Computed values

With LDA, we obtain for Ag₄PtCu [#12] a lowest optical phonon frequency at Γ (imaginary shown as negative) of 67.42 cm-1.

Calculations on Li3PSe4 [P-43m] with SevenNet-0 (machine-learned potential) yield a lowest optical phonon frequency at Γ (imaginary shown as negative) of 48.39 cm-1.

With GFN1-xTB (tight binding), we obtain for ordered Ga₀.₇₅Al₀.₂₅Sb₀.₂₅As₀.₇₅ [#25] a lowest optical phonon frequency at Γ (imaginary shown as negative) of 27.73 cm-1.

With SevenNet-0 (machine-learned potential), we obtain for Pt₆TiAl [#123] a lowest optical phonon frequency at Γ (imaginary shown as negative) of 48.97 cm-1.

Calculations on LiHfPtAl [F-43m] with HSE06 yield a lowest optical phonon frequency at Γ (imaginary shown as negative) of 156.2 cm-1.

With PBEsol, we obtain for LaYS3 [Cmcm] a lowest optical phonon frequency at Γ (imaginary shown as negative) of 68.81 cm-1.

Calculations on ordered In₀.₇₅Ga₀.₂₅Se₀.₇₅S₀.₂₅ [#8] (ε = +1.5% along [001], all other strain components zero) with r²SCAN+D3(BJ) yield a lowest optical phonon frequency at Γ (imaginary shown as negative) of 44.39 cm-1.

With r2SCAN, we obtain for Y3GaSe2 [Immm] a lowest optical phonon frequency at Γ (imaginary shown as negative) of 95.96 cm-1.

Calculations on ordered Cd₀.₆Zn₀.₄Se₀.₈Te₀.₂ [#8] with PET-MAD-S 1.6 (machine-learned potential) yield a lowest optical phonon frequency at Γ (imaginary shown as negative) of 38.40 cm-1.

With PBEsol, we obtain for NbZrSb [#139] (+2% biaxial strain in (100), no Poisson relaxation) a lowest optical phonon frequency at Γ (imaginary shown as negative) of 83.20 cm-1.

With r2SCAN, we obtain for SrLiP [#187] (under biaxial strain of -1.2% in the (112̄0) plane) a lowest optical phonon frequency at Γ (imaginary shown as negative) of 140.4 cm-1.

With HSE06, we obtain for Fe₂CaSi₂ [#139] (remark: doubtful) a lowest optical phonon frequency at Γ (imaginary shown as negative) of 140.7 cm-1.

With r2SCAN, we obtain for ZnSe [#160] a lowest optical phonon frequency at Γ (imaginary shown as negative) of 38.02 cm-1, a mean high-frequency relative permittivity of 6.319 and a zero-frequency electronic refractive index (directional average) of 2.514. When ZnSe (F-43m) is measured, the refractive index is 2.61 (at 600 nm, CVD material). When ZnSe (zincblende, F-43m) is measured, the electronic permittivity is 6.2 (300 K).

Calculations on HgSrBaP₂ [#36] with PBE0 yield a lowest optical phonon frequency at Γ (imaginary shown as negative) of 50.26 cm-1.

Calculations on ScYCa₄S₆ [#12] with r2SCAN yield a lowest optical phonon frequency at Γ (imaginary shown as negative) of 130.9 cm-1.

With MACE-MPA-0 (machine-learned potential), we obtain for NbHfP₂ [#160] a lowest optical phonon frequency at Γ (imaginary shown as negative) of 95.60 cm-1.